Task: estimate the r2SCAN meta-GGA result for amorphous Ta38Ni26B22W14 (remark: a learned potential made the glass).
Answer: N(E_F) 0.60 per eV per atom and bare electronic specific heat coefficient 1.7 ×10⁻⁴ k_B/K per atom

Q: What does r2SCAN meta-GGA give for intermetallic Sm3Ru (space group Pnma)?
A: The N(E_F) is 0.79 per eV per atom, the γ_band is 7.40 mJ/(mol K²) and the crystallographic density D_x is 8.15 g/cm^3.

Q: What does r²SCAN+U give for Np2O2Cl5 (space group C2/m)?
A: The N(E_F) is 0.10 per eV per atom, the γ_band is 2.25 mJ/(mol K²), the crystallographic density D_x is 4.75 g/cm^3 and the electronic density of states N(E_F) with SO coupling is 0.10 per eV per atom.

Q: What does r²SCAN+U give for AmBa2CoCu2O7 (space group Pmmm)?
A: The N(E_F) is 0.25 per eV per atom, the γ_band is 7.5 mJ/(mol K²), the crystallographic density D_x is 7.69 g/cm^3, the E_form (SOC) is -2.113 eV/atom and the electronic density of states N(E_F) with SO coupling is 0.24 per eV per atom.

Task: estimate the r2SCAN meta-GGA result for amorphous Zr64Cu36 (remark: a learned potential made the glass).
Answer: N(E_F) 0.91 per eV per atom and bare electronic specific heat coefficient 2.5 ×10⁻⁴ k_B/K per atom

Task: estimate the r2SCAN meta-GGA result for amorphous Ni41Cu24Al23P12 (remark: a learned potential made the glass).
Answer: N(E_F) 0.36 per eV per atom and bare electronic specific heat coefficient 1.01 ×10⁻⁴ k_B/K per atom

Task: estimate the r²SCAN+U result for Pu2Cl3F (space group C2/m).
Answer: N(E_F) 0.73 per eV per atom, γ_band 10.26 mJ/(mol K²), crystallographic density D_x 6.57 g/cm^3 and electronic density of states N(E_F) with SO coupling 0.84 per eV per atom

Task: estimate the r2SCAN meta-GGA result for amorphous Ni44Au31B18P7 (remark: a learned potential made the glass).
Answer: N(E_F) 0.41 per eV per atom and bare electronic specific heat coefficient 1.17 ×10⁻⁴ k_B/K per atom

Q: What does r2SCAN meta-GGA give for amorphous W51Y20P17Al12 (remark: a learned potential made the glass; the alloy has partly unmixed)?
A: The N(E_F) is 0.56 per eV per atom and the bare electronic specific heat coefficient is 1.6 ×10⁻⁴ k_B/K per atom.

Task: estimate the r2SCAN meta-GGA result for amorphous Mo54B40W6 (remark: a learned potential made the glass).
Answer: N(E_F) 0.47 per eV per atom and bare electronic specific heat coefficient 1.3 ×10⁻⁴ k_B/K per atom

Task: estimate the r2SCAN meta-GGA result for amorphous Ni70Pd30 (remark: a learned potential made the glass; some cells are partly ordered).
Answer: N(E_F) 2.6 per eV per atom and bare electronic specific heat coefficient 7.3 ×10⁻⁴ k_B/K per atom

Task: estimate the r²SCAN+U result for strontium cobalt ruthenium oxide (Sr6Co2RuO12) (space group C2/m).
Answer: N(E_F) 0.19 per eV per atom, γ_band 9.2 mJ/(mol K²) and crystallographic density D_x 5.59 g/cm^3

Task: estimate the r2SCAN meta-GGA result for amorphous Cu50Nb12.5Ni12.5Ti12.5Zr12.5 (remark: a learned potential made the glass).
Answer: N(E_F) 0.72 per eV per atom and bare electronic specific heat coefficient 2.0 ×10⁻⁴ k_B/K per atom

Q: What does r2SCAN meta-GGA give for amorphous W62Ta27Ni11 (remark: a learned potential made the glass; some cells are partly ordered)?
A: The N(E_F) is 0.76 per eV per atom and the bare electronic specific heat coefficient is 2.2 ×10⁻⁴ k_B/K per atom.

Q: What does r2SCAN meta-GGA give for amorphous Ta51Ni49 (remark: a learned potential made the glass)?
A: The N(E_F) is 0.83 per eV per atom and the bare electronic specific heat coefficient is 2.4 ×10⁻⁴ k_B/K per atom.

Q: What does r2SCAN meta-GGA give for intermetallic SmCdTl (space group P63/mmc) (remark: 4f levels left out)?
A: The N(E_F) is 0.53 per eV per atom, the γ_band is 3.75 mJ/(mol K²), the crystallographic density D_x is 9.93 g/cm^3, the net magnetic moment excluding 4f moments is 0.00 μB per formula unit and the electronic density of states N(E_F) with SO coupling is 0.52 per eV per atom.

Task: estimate the r2SCAN meta-GGA result for amorphous N30Si20Ta50 (remark: a learned potential made the glass).
Answer: N(E_F) 0.36 per eV per atom and bare electronic specific heat coefficient 1.03 ×10⁻⁴ k_B/K per atom

Q: What does r²SCAN+rVV10 give for FrYbMnSe3 (space group Cmcm)?
A: The N(E_F) is 0.56 per eV per atom, the γ_band is 7.92 mJ/(mol K²), the crystallographic density D_x is 6.21 g/cm^3, the E_form (SOC) is -1.555 eV/atom and the electronic density of states N(E_F) with SO coupling is 0.91 per eV per atom.

Task: estimate the r2SCAN meta-GGA result for amorphous Al50Ti50 (remark: a learned potential made the glass; some cells are partly ordered).
Answer: N(E_F) 0.78 per eV per atom and bare electronic specific heat coefficient 2.2 ×10⁻⁴ k_B/K per atom

Task: estimate the r2SCAN meta-GGA result for amorphous Ni44Pt31P25 (remark: a learned potential made the glass).
Answer: N(E_F) 0.52 per eV per atom and bare electronic specific heat coefficient 1.4 ×10⁻⁴ k_B/K per atom

Task: estimate the r2SCAN meta-GGA result for amorphous Zr50Pt35P15 (remark: a learned potential made the glass).
Answer: N(E_F) 0.64 per eV per atom and bare electronic specific heat coefficient 1.8 ×10⁻⁴ k_B/K per atom

Q: What does r2SCAN meta-GGA give for CmAtO5 (space group C2/c)?
A: The N(E_F) is 0.04 per eV per atom, the γ_band is 0.12 ×10⁻⁴ k_B/K per atom, the crystallographic density D_x is 8.16 g/cm^3, the net magnetisation is 0.00 μB per formula unit and the E_form (SOC) is -1.227 eV/atom.

Task: estimate the r2SCAN meta-GGA result for amorphous Ni50B38W12 (remark: a learned potential made the glass).
Answer: N(E_F) 0.48 per eV per atom and bare electronic specific heat coefficient 1.3 ×10⁻⁴ k_B/K per atom

Task: estimate the r2SCAN meta-GGA result for amorphous Ni25Zr75 (remark: a learned potential made the glass).
Answer: N(E_F) 1 per eV per atom and bare electronic specific heat coefficient 2.9 ×10⁻⁴ k_B/K per atom